Calculated properties

## orthorhombic CaHfO₃
Meep, on r²SCAN with the gap of HSE06 results
metalens zone efficiency at 365 nm: 56.1 %